{"compound": "SiTe3", "space_group": "Pnma, no. 62", "method": "r²SCAN+rVV10", "energy above hull [meV/atom]": 73, "cohesive energy [eV/atom]": 3.07, "states at Fermi level [per eV per atom]": 0.07, "unenhanced Sommerfeld coefficient [mJ/(mol K²)]": 0.64, "density [g/cm³]": 5.12, "formation energy with spin-orbit coupling [eV/atom]": 0.014}
{"compound": "MgVGe", "space_group": "P4/nmm, no. 129", "system": "P = 6 GPa", "method": "PBEsol+DMFT", "electronic heat capacity coefficient γ [mJ/(mol K²)]": 4.155}
{"compound": "CaPd5Si", "space_group": "P4/mmm, no. 123", "method": "r2SCAN", "energy above hull [meV/atom]": 47, "cohesive energy [eV/atom]": 4.53, "states at Fermi level [per eV per atom]": 0.23, "unenhanced Sommerfeld coefficient [mJ/(mol K²)]": 3.71, "density [g/cm³]": 8.74}
{"compound": "Ac2H5", "space_group": "I41/amd, no. 141", "method": "r2SCAN", "energy above hull [meV/atom]": 1, "cohesive energy [eV/atom]": 3.36, "states at Fermi level [per eV per atom]": 0.13, "unenhanced Sommerfeld coefficient [mJ/(mol K²)]": 2.17, "density [g/cm³]": 7.56, "formation energy with spin-orbit coupling [eV/atom]": -0.681}
{"compound": "Ni5Zn2Sn", "space_group": "I4/mmm, no. 139", "method": "r²SCAN, harmonic", "ratio of the lowest phonon gap's upper edge to its lower (1 if there is no gap) by r2SCAN": 1, "zero-point energy by r2SCAN [meV per atom]": 32.7, "vibrational entropy at 298 K by r2SCAN [J/(mol K)]": 250.4}
{"compound": "SbAsTe3", "space_group": "C2/m", "method": "r²SCAN+rVV10", "vibrational entropy (50 K) [J/(mol K)]": 47.0, "vibrational entropy (100 K) [J/(mol K)]": 108.0, "vibrational entropy (200 K) [J/(mol K)]": 186.5, "vibrational entropy (298 K) [J/(mol K)]": 234.5, "vibrational entropy (600 K) [J/(mol K)]": 320.5, "vibrational entropy (1000 K) [J/(mol K)]": 384.0}
{"compound": "Ta4RuC2", "space_group": "Cmcm", "method": "r2SCAN", "energy above hull [meV/atom]": 70, "cohesive energy [eV/atom]": 8.19, "states at Fermi level [per eV per atom]": 0.44, "unenhanced Sommerfeld coefficient [mJ/(mol K²)]": 7.21, "density [g/cm³]": 14.61, "formation energy with spin-orbit coupling [eV/atom]": -0.570}
{"compound": "CaNi4S6O2", "space_group": "R-3m, no. 166", "method": "PBEsol+DMFT", "electronic heat capacity coefficient γ [mJ/(mol K²)]": 47.10}
{"compound": "Sr6ScCr(BO3)6", "space_group": "R-3, no. 148", "method": "r²SCAN+U", "isochoric heat capacity (50 K) [J/(mol K)]": 83, "isochoric heat capacity (100 K) [J/(mol K)]": 237, "isochoric heat capacity (200 K) [J/(mol K)]": 429, "isochoric heat capacity (298 K) [J/(mol K)]": 534, "isochoric heat capacity (600 K) [J/(mol K)]": 688, "isochoric heat capacity (1000 K) [J/(mol K)]": 752}
{"compound": "SrLa2Au", "space_group": "P4mm, no. 99", "method": "r2SCAN", "energy above hull [meV/atom]": 89, "cohesive energy [eV/atom]": 3.65, "states at Fermi level [per eV per atom]": 0.85, "unenhanced Sommerfeld coefficient [mJ/(mol K²)]": 8.04, "density [g/cm³]": 6.60, "formation energy with spin-orbit coupling [eV/atom]": -0.391}
{"compound": "Ba3P4", "space_group": "Fdd2", "method": "a learned potential, harmonic, at constant volume, without any electrons' part, on a structure that the potential relaxed and DFT didn't", "harmonic heat capacity at 298 K by a learned potential [J/(mol K)]": 163.1}
{"compound": "a-Ti–Ta–Zr–Si (56 at.% Ti, 18 at.% Ta, 12 at.% Zr and 14 at.% Si)", "method": "r2SCAN", "remark": "a learned potential made the glass; some cells are partly ordered", "vibrational entropy at 300 K [k_B per atom]": 3.84, "zero-point energy [meV/atom]": 34.8}